First-principles data

| Crystal | Symmetry | Method | Result |
|---|---|---|---|
| Ta3C2 | No. 164 | r2SCAN | (ρλ)_max (worst transport axis) 14.9 ×10⁻¹⁶ Ω m² |
| Bi9I2 | P21/m | r2SCAN+rVV10 | (ρλ)_max (worst transport axis) 115 ×10⁻¹⁶ Ω m² |
| TaNb2Sn | No. 123 | r2SCAN | (ρλ)_max (worst transport axis) 17.6 ×10⁻¹⁶ Ω m² |
| Y2Co4AlGe3 | P-4m2 | r2SCAN | (ρλ)_max (worst transport axis) 29.3 ×10⁻¹⁶ Ω m² |
| Zr3Mn6P5 | Pmmn | r2SCAN | (ρλ)_max (worst transport axis) 39.7 ×10⁻¹⁶ Ω m²; spin polarization of the current 13 % |
| Sr4Ca3Sn3N2 | No. 65 | r2SCAN | (ρλ)_max (worst transport axis) 596 ×10⁻¹⁶ Ω m² |
| SrCaAgTe3 | No. 63 | r2SCAN+rVV10 | (ρλ)_max (worst transport axis) 53.9 ×10⁻¹⁶ Ω m² |
| La5In2Si | No. 55 | r2SCAN | (ρλ)_max (worst transport axis) 55.3 ×10⁻¹⁶ Ω m² |
| ZrFeCoSi2 | No. 119 | r2SCAN | (ρλ)_max (worst transport axis) 16.5 ×10⁻¹⁶ Ω m² |
| YCo2NiGa4 | No. 166 | r2SCAN | (ρλ)_max (worst transport axis) 50.9 ×10⁻¹⁶ Ω m² |
| CaPdCd | Pnma | r2SCAN | (ρλ)_max (worst transport axis) 17.1 ×10⁻¹⁶ Ω m² |
| Sc3AuN | Imma | r2SCAN | (ρλ)_max (worst transport axis) 22.0 ×10⁻¹⁶ Ω m² |